DFT results

Calculations on GePbCSn in Pmm2 with PET-OMat-S (machine-learned potential) yield a heat of formation of 0.77 eV per atom. With an independent-particle absorption spectrum (r2SCAN+rVV10, shifted to HSE06's gap), we obtain for Tc₃O₈F₅ in P1̄ a 589 nm birefringence of 0.356, a refractive index at 589 nm of 2.35 and a calculated optical absorption edge minus bandgap of 0.12 eV. Calculations on Ta₂BaKO₆ in Fm3̄m with r2SCAN yield a density of 7.97 g/cm³, a cohesive energy per atom of 6.65 eV per atom and a N(EF) of 0.176 per eV per atom. Calculations on Al₃AgS₅ in P3m1 with r2SCANh yield a density of 3.16 g/cm³ and an E_compound − E_competing phases of 125 meV/atom. With HSE03, we obtain for argutite (GeO₂) (+1.5% biaxial strain in the (001) plane) a calculated Eg (direct) of 3.160 eV. In the lab, unstrained GeO2 (rutile, P42/mnm) shows an optical gap of 5.35 eV (direct-allowed transition). Calculations on Zr3Nb4Zn in P4/mmm with r2SCAN yield a density of 7.62 g/cm³, an E_compound − E_competing phases of 21 meV/atom and a N(EF) of 1.07 per eV per atom. Calculations on MoTa in P4/nmm with PBEsol yield a density of 14.04 g/cm³, a ⟨dNN⟩ of 2.746 Å, a cell length a of 3.184 Å, a unit cell dimension c of 6.461 Å and a mean Ta-site bond distance (CN = 8) of 2.797 Å. With PBEsol, we obtain for VTi₂CN₂ in I4mm a lowest optical phonon frequency at Γ (imaginary shown as negative) of 213.2 cm^-1. Calculations on VCdTlO₄ in Cc with LDA yield a calculated band gap Eg of 2.32 eV. Calculations on CuYBaTe₃ in Cmcm with r2SCAN+rVV10 yield a total magnetic moment per atom of 0.00 Bohr magnetons per atom. Calculations on Be₂Cs₂O₃ in P6/mmm with r2SCAN yield a total magnetic moment per atom of 0.00 Bohr magnetons per atom. With linear response in PBEsol, we obtain for Pb₂K in P6₃/mmc an electron-phonon interaction constant λ of 0.63.